DFT results

Task: estimate the DFT-r2SCAN result for Hf2CuGa3 (Cm).
Answer: cell volume 196.3 Å³, number of atoms in the cell 12 and volume per atom 16.36 Å³

Q: What does r²SCAN+D4 give for BiSb (R3m)?
A: The cell volume (hexagonal axes, 6 atoms) is 200.6 Å³ and the volume per atom is 33.44 Å³.

Task: estimate the MACE-MPA-0 (machine-learned potential) result for Sc3BiSeS5 (P2_1/m).
Answer: cell volume 434.8 Å³, number of formula units Z 2 and volume per atom 21.74 Å³

Q: What does DFT-HSE06 give for Cd15Ga16SnO16N16 (P1)?
A: The cell volume (Z = 1) is 862.7 Å³ and the volume per atom is 13.48 Å³.

Task: estimate the DFT-PBEsol result for cubic AlAs.
Answer: cell volume (8 atoms) 185.6 Å³

Q: What does DFT-PBEsol give for K2SeCl4 (I4/mmm)?
A: The cell volume is 411.6 Å³ and the number of atoms in the cell is 14.

Q: What does r²SCAN+rVV10 give for C8H5FeNO2S (P2_1/m)?
A: The cell volume is 423.7 Å³ and the number of formula units Z is 2.

Task: estimate the DFT-PBEsol result for Ti4SnC3 (P6_3/mmc).
Answer: cell volume 195.0 Å³ and number of formula units Z 2

Q: What does DFT-PBE give for TbOsGa3 (Pm-3m)?
A: The cell volume (15 atoms) is 268.1 Å³ and the volume per atom is 17.87 Å³.

Task: estimate the optB88-vdW result for WMoS4 (P-6m2).
Answer: cell volume 110.4 Å³, number of atoms in the cell 6 and volume per atom 18.40 Å³

Task: estimate the PBE+D3(BJ) result for AsSb3Se3Te3 (Cm).
Answer: cell volume 552.8 Å³ and number of atoms in the cell 20

Task: estimate the DFT-r2SCAN result for BaSrBi2O6 (Cm).
Answer: cell volume (20 atoms) 323.1 Å³

Task: estimate the DFT-PBE result for TaNbW2 (F-43m).
Answer: cell volume 270.1 Å³ and number of formula units Z 4

Task: estimate the DFT-HSE06 result for tetrabasic lead sulfate (Pb5O4(SO4)).
Answer: cell volume (Z = 4) 1058 Å³

Q: What does r²SCANh give for cubic ZrW2O8 (P2_13)?
A: The cell volume (Z = 4) is 776.2 Å³.

Task: estimate the DFT-PBEsol result for normal spinel Mg2SnO4 (Fd-3m).
Answer: cell volume 631.7 Å³ and number of formula units Z 8

Task: estimate the DFT-r2SCAN result for Zn5S4Te (I-4m2).
Answer: cell volume 424.1 Å³, number of formula units Z 2 and volume per atom 21.21 Å³

Q: What does DFT-r2SCAN give for Li4Mn4NiAs4 (P4mm)?
A: The cell volume (13 atoms) is 218.0 Å³.

Task: estimate the DFT-r2SCAN result for Na6OTe2 (P-3m1).
Answer: cell volume 209.2 Å³ and number of formula units Z 1

Q: What does r²SCAN+U give for CoCrB2O6 (C2/c)?
A: The cell volume (Z = 4) is 310.4 Å³.

Q: What does PET-OMat-S+D3(BJ) (machine-learned potential) give for Mg2NBr (R-3m)?
A: The cell volume (hexagonal axes, Z = 3) is 179.3 Å³.

Task: estimate the DFT-r2SCAN result for Li3NpSn2Se6 (C2/m).
Answer: cell volume (24 atoms) 565.7 Å³ and volume per atom 23.57 Å³

Q: What does DFT-r2SCAN give for Fe3Te4 (I-42m)?
A: The cell volume is 415.7 Å³ and the number of formula units Z is 2.

Task: estimate the DFT-PBEsol result for Ta3Nb (Fm-3m).
Answer: cell volume 282.0 Å³, number of formula units Z 4 and volume per atom 17.62 Å³